Calculated properties

With r2SCAN, we obtain for CsMnCoAs2 (P4/mmm) a volume of the unit cell of 476.2 Å³ and a number of formula units Z of 4.
Calculations on Cu7Cd (Fm-3m) with r²SCAN+SOC yield a volume of the unit cell (Z = 4) of 400.1 Å³ and a volume per atom of 12.50 Å³.
Calculations on cubic SRO with r2SCAN yield a volume of the unit cell (Z = 1) of 61.08 Å³ and a volume per atom of 12.22 Å³.
Calculations on SrOsF8 (P-42m) with r2SCAN yield a volume of the unit cell (10 atoms) of 125.9 Å³.
With LDA, we obtain for HfZr2TiSi4 (Pmm2) a volume of the unit cell of 131.7 Å³, a number of formula units Z of 1 and a volume per atom of 16.46 Å³.
Calculations on KCu3Te2 (C2/m) with r2SCAN yield a volume of the unit cell (Z = 4) of 565.2 Å³.
With r2SCAN, we obtain for La2AlO4 (I4/mmm) a volume of the unit cell (14 atoms) of 178.5 Å³.
With MACE-MPA-0 (machine-learned potential), we obtain for In3BN2P2 (P-4m2) a volume of the unit cell (Z = 1) of 136.4 Å³.
Calculations on Mn12SiGe3 (Pm-3m) with PBEsol (remark: doubtful) yield a volume of the unit cell of 180.0 Å³ and a number of formula units Z of 1.
With r2SCAN, we obtain for Sr2Ni3IrSb4 (P-4m2) a volume of the unit cell of 210.1 Å³, a number of formula units Z of 1 and a volume per atom of 21.01 Å³.
With r2SCAN, we obtain for YSc2Mg2 (I4/mmm) a volume of the unit cell (10 atoms) of 255.0 Å³ and a volume per atom of 25.50 Å³.
With rVV10, we obtain for H2InI2Br3 (P1) a volume of the unit cell (Z = 1) of 246.4 Å³.
With r²SCAN+rVV10, we obtain for Ag2BeSnTe4 (I-42m) a volume of the unit cell (Z = 2) of 477.0 Å³ and a volume per atom of 29.81 Å³.
With SevenNet-l3i5 (machine-learned potential), we obtain for Cd4Sn4Se5STe2 (I4mm) a volume of the unit cell of 866.4 Å³ and a number of formula units Z of 2.
Calculations on ZnGePAs (R3m) with LDA yield a volume of the unit cell (hexagonal axes) of 247.0 Å³, a number of atoms in the cell of 12 and a volume per atom of 20.58 Å³.
With r2SCAN, we obtain for CaAuGa (Pnma) a volume of the unit cell (12 atoms) of 254.8 Å³ and a volume per atom of 21.23 Å³.
Calculations on CsNa2As (R3m) with HSE06 yield a volume of the unit cell (hexagonal axes) of 446.3 Å³, a number of formula units Z of 3 and a volume per atom of 37.19 Å³.
With PET-OMat-S+D3(BJ) (machine-learned potential), we obtain for As4Se5 (P2_1/m) a volume of the unit cell (18 atoms) of 484.6 Å³.
Calculations on BaPdGa3 (I4mm) with TM yield a volume of the unit cell (10 atoms) of 212.4 Å³.
With r²SCAN+SOC, we obtain for Cr3Si-type Mo3Al a volume of the unit cell (8 atoms) of 121.0 Å³ and a volume per atom of 15.13 Å³.
With r2SCAN, we obtain for Cu2MnSiSe4 (I-42m) a volume of the unit cell of 346.4 Å³ and a number of atoms in the cell of 16.
With PET-OMat-S (machine-learned potential), we obtain for Ni5Zn4Si (P4/mmm) a volume of the unit cell (Z = 1) of 118.7 Å³ and a volume per atom of 11.87 Å³.
Calculations on Ru4Rh3Ni (P-6m2) with r2SCAN yield a volume of the unit cell (8 atoms) of 106.2 Å³.
With LDA, we obtain for Pb2ZnS2Te (I4mm) a volume of the unit cell of 323.7 Å³ and a number of formula units Z of 2.